compound & symmetry & method & EFG tensor eigenvalue Vzz for Ca [×10²¹ V/m²] & EFG asymmetry parameter η at the Ca site & size of the Ca NMR quadrupolar coupling CQ [MHz] & Ca NQR frequency ν_NQR (highest line) [MHz] & EFG tensor eigenvalue Vzz for In [×10²¹ V/m²] & EFG asymmetry parameter η at the In site \\
\hline
orthorhombic Ca2InGa2 & Cmmm, #65 & r²SCAN & -0.32 & 0.20 & 0.316 & 0.067 & -3.79 & 0.05 \\